MgBeZn2S4 (P3m1, no. 156) by r2SCAN -> unit cell volume (8 atoms) 152.4 Å³
TaRu3 (Pm-3m, no. 221) by PET-OMat-S (machine-learned potential) -> unit cell volume (4 atoms) 59.16 Å³